Computed values

* TiFeIr₆ in #187: r²SCAN (remark: not the ground state) net moment per formula unit 2.78 μB
* Zr₂Be in #139: GGA-PBE net moment per formula unit 0.00 μB
* GaNbWS₅ in #1: r2SCAN+rVV10 net moment per formula unit 0.00 μB
* Ni₈AgAu₃ in #187: r²SCAN (remark: another spin order may be lower) net moment per formula unit 5.37 μB